Calculated properties

With r2SCAN+rVV10 with HSE06 band edges, we obtain for 1L-Ca(OH)2/1L-HgI2 (remark: this method failed a lab check: barrier for holes) a valence band discontinuity ΔE_v (positive if higher in HgI2) of -0.341 eV.